crystal  space group  functional  average distance from Sr to its 4 nearest neighbors [Å]
SrPbO2  Pmc21  r2SCAN+rVV10  2.582